Calculated properties

Compound & Space group & Theory & Result \\
\hline
orthorhombic CsTlSnCl₅Br & Imm2 & DFT-PBEsol & volume of the conventional unit cell (Z = 2) 542.5 Å³ \\
tetragonal Zr₂WSi₂ (zirconium tungsten silicide) & P4/mbm & DFT-PBEsol & volume of the conventional unit cell 167.0 Å³; number of atoms in the cell 10; volume per atom 16.70 Å³ \\